First-principles data

1. monoclinic AlNbO4 (space group C2/m), N on O's site, site 4i at 0.36 0 0.3: r2SCAN with HSE06 band edges unpaired electrons (charge +1) 2, unpaired electrons (charge 0) 1, unpaired electrons (charge -1) 0.00
2. CaGeO3 wollastonite, Sb_Ge, Wyckoff site 2i, x = 0.23, y = 0.11, z = 0.32: HSE06 transition level above valence band (+1/0) 3.26 eV, transition level below conduction band (+1/0) 2.23 eV, transition level above valence band (0/-1) 3.46 eV, transition level below conduction band (0/-1) 2.03 eV
3. Nb2RhTe6 (space group C2/m): r2SCAN+rVV10 colour CIELAB (L*) 69, colour CIELAB (a*) 1, colour CIELAB (b*) -2, colour CIELAB (C*) 2
4. Hf3CrTe8 (space group R-3m): r2SCAN+rVV10 mean Bader charge (Cr) 1.01 e, mean Bader charge (Hf) 1.80 e, mean Bader charge (Te) -0.80 e
5. ordered Cd0.5Zn0.5Te (space group P3m1), Cd_i: r2SCAN+rVV10 with HSE06 band edges (remark: further charges may be stable) zero phonon line (electron capture at charge +2) 0.87 eV, relaxation energy (electron capture at charge +2) 0.15 eV, mean phonon energy (electron capture at charge +2) 16 meV, lower bound on the Huang Rhys factor (electron capture at charge +2) 9.6, classical barrier to nonradiative capture (electron capture at charge +2) 0.87 eV, emission peak if radiative (electron capture at charge +2) 0.72 eV
6. Ta6NbW (space group Cmmm): r²SCAN states at the Fermi level per eV per atom of its element (Ta 5d) 1.01, states at the Fermi level per eV per atom of its element (Nb 4d) 1.04, states at the Fermi level per eV per atom of its element (W 5d) 0.70
7. Mo2RuSe4 (space group P-1), As_Se, Wyckoff site 2i, x = 0.12, y = 0.28, z = 0.88: r2SCAN with HSE06 band edges unpaired electrons (charge 0) 1, unpaired electrons (charge -1) 0.00
8. Sn3Zr2Y3(11-22) surface (space group P63/mcm): r²SCAN surface energy 1.35 J/m²
9. alpha-Al2O3 (space group R-3c), C on O's site next to Zr on Al's site: r²SCAN (remark: C_O–Zr_Al(+7) has rearranged away from the named sites; C_O–Zr_Al(+7) may not be converged; the host may rearrange around C_O–Zr_Al(+7)) metastable transition level above valence band (+7/+6) 0.01 eV
10. WMnBaO6 (space group P312): LAK (remark: doubtful: it includes the strain energy of another functional's geometry) formation energy -2.59 eV per atom
11. Cs2Ti5O11 (space group C2/m): r²SCAN shear modulus 23.7 GPa, Young's modulus 61.8 GPa, Poisson ratio 0.30, density 4.00 g/cm³, hydrostatic bulk modulus 40.6 GPa, universal anisotropy index 7.9
12. Cd2Na2TeO6 (space group C2/m): r²SCAN nearest neighbours (Te–O) 1.94 Å, nearest neighbours (Cd–O) 2.29 Å, nearest neighbours (Na–O) 2.40 Å
13. In3Mg8 (space group C2/m): r²SCAN elastic constant (C44) 19.3 GPa, elastic constant (C55) 21.0 GPa, elastic constant (C66) 21.6 GPa, elastic constant (C15) -1.7 GPa, elastic constant (C25) 2.4 GPa, elastic constant (C35) -1.8 GPa
14. HfCdNa2O4 (space group P2/m): r²SCAN nearest neighbours (Hf–O) 2.09 Å, nearest neighbours (Cd–O) 2.28 Å, nearest neighbours (Na–O) 2.36 Å
15. AuCs5O2Te (space group P4/mmm): LAK reflectance at 589 nm 15.72 %, refractive index at 589 nm 2.311, extinction coefficient at 589 nm 0.074, refractive index at 193 nm 1.466, extinction coefficient at 193 nm 0.903
16. Nb6LiCl19 (space group Pmma), Se_Cl, 4j site at (0.15, 0.5, 0.93): r2SCAN+rVV10 with HSE06 band edges zero phonon line (hole capture at charge -1) 1.13 eV, relaxation energy (hole capture at charge -1) 0.26 eV, mean phonon energy (hole capture at charge -1) 35 meV, lower bound on the Huang Rhys factor (hole capture at charge -1) 7.5, classical barrier to nonradiative capture (hole capture at charge -1) 0.73 eV, emission peak if radiative (hole capture at charge -1) 0.87 eV
17. NbSn2 (space group Fddd): r²SCAN plasma energy (a) 3.2 eV, plasma energy (b) 3.6 eV, plasma energy (c) 2.9 eV
18. In5AuS8 (space group F-43m), conduction electrons: r2SCAN + SOC (remark: The undoped crystal's own electrons and holes change the coefficient by 10 μV/K or more up to 10¹⁸ per cm³ at 300 K, up to 10¹⁹ at 600 K and up to 10¹⁹ at 900 K, and the second set's often at heavier doping and lower temperature too. Those values hang on the gap, and on giving electrons and holes the same relaxation time. r2SCAN usually makes a gap too narrow. HSE06 gives these bands a gap of 0.56 eV) Seebeck coefficient at 900 K (doping 1e+18 per cm³) -80 μV/K, Seebeck coefficient at 900 K (doping 1e+19 per cm³) -83 μV/K, Seebeck coefficient at 900 K (doping 1e+20 per cm³) -67 μV/K
19. BiY3Sb2 (space group Immm): r²SCAN bulk modulus 62 GPa
20. ordered Cs0.5Li0.5VSi2O6 (space group C2/m), temperature: 300: Boltzmann equation in PET-OMat, on a structure that the potential relaxed and DFT didn't (remark: without scattering by spins) mean lattice thermal conductivity at 300 K by the Boltzmann equation in a learned potential 7.85 W/(m K), lattice thermal conductivity in its best direction at 300 K by the Boltzmann equation in a learned potential 11.42 W/(m K), lattice thermal conductivity in its worst direction at 300 K by the Boltzmann equation in a learned potential 0.94 W/(m K), ratio of the best direction's lattice thermal conductivity to the worst's at 300 K by the Boltzmann equation in a learned potential 12.16, mean lattice thermal conductivity with one isotope of each element at 300 K by the Boltzmann equation in a learned potential 7.90 W/(m K), lattice thermal conductivity along a at 300 K by the Boltzmann equation in a learned potential 11.42 W/(m K)
21. double perovskite NbTmBa2O6, V_Ba: r2SCAN with HSE06 band edges (remark: further charges may be stable) unpaired electrons (charge +2) 0.00, unpaired electrons (charge 0) 0.00, unpaired electrons (charge -1) 1, unpaired electrons (charge -2) 0.00
22. KGdTe2 (space group R-3m), +1.6% uniaxial strain along [0001], other dimensions held: r2SCAN+SOC largest spin moment on one atom 6.782 μB, largest orbital moment on one atom, in size 0.010 μB
23. AmTa2O7 (space group C2/m): r²SCAN effective density of valence states at 300 K 2.7e+20 per cm³, distance to the next valence band of its spin 0.08 eV, distance to the valence top of the other spin 0.52 eV
24. Fe(110) [Im-3m] with an YF3(101) [Pnma] overlayer: r2SCAN+rVV10 (remark: this method missed its lab check) electronic permittivity of the film along the normal 2.56
25. Cr3C(010) [Pnma] with a NbRu(101) [P4/mmm] overlayer, coincidence cell 2: r2SCAN+rVV10 work of separation 5.46 J/m², shortest distance across 2.34 Å, contact potential -0.282 eV
26. Mg3Sb2 (space group P-3m1), C_Sb, growth conditions most conducive to defect formation: r2SCAN+rVV10 with HSE06 band edges formation energy with Fermi level in mid gap 1.63 eV
27. TiAu6In2 (space group C2/m): r²SCAN states at the Fermi level per eV per atom of its element (Ti 3d) 1.32, states at the Fermi level per eV per atom of its element (Au 5d) 0.090, states at the Fermi level per eV per atom of its element (In 5s) 0.11, states at the Fermi level per eV per atom of its element (In 5p) 0.32
28. Sr2Pd6Ge3 (space group P-62m): r²SCAN plasma frequency 3.33 eV, rms Fermi velocity 4.58 ×10⁵ m/s, resistivity times mean free path 21.5 ×10⁻¹⁶ Ω m², lowest plasma frequency 2.91 eV, highest plasma frequency 4.04 eV, resistivity times mean free path along best axis 14.9 ×10⁻¹⁶ Ω m²
29. Y2In on Si(110): r2SCAN with HSE06 band edges (remark: this method failed its lab check) electron barrier 0.37 eV, hole barrier 0.75 eV
30. AgDySe2 (space group P212121): r²SCAN electrons per atom (filled shells, Ag 4d) 9.8, band centre from the valence band top (filled shells, Ag 4d) -3.58 eV, electrons per atom (filled shells, Dy 5d) 1.8, electrons per atom (filled shells, Se 4p) 4.8, band centre from the valence band top (filled shells, Se 4p) -2.68 eV
31. BiTeS (space group C2/m), p-type carriers: HSE06 + SOC highest power factor over relaxation time (300 K) 2.2 ×10¹⁰ W/(m K² s), highest power factor over relaxation time (600 K) 6.6 ×10¹⁰ W/(m K² s), highest power factor over relaxation time (900 K) 14 ×10¹⁰ W/(m K² s)
32. HgCu2SiSeS3 (space group Cm): r²SCAN field gradient Vzz (Cu) 1.62 ×10²¹ V/m², field gradient's asymmetry (Cu) 0.27, quadrupole coupling size (Cu) 8.59 MHz, highest NQR line (Cu) 4.35 MHz, field gradient Vzz (Si) 0.62 ×10²¹ V/m²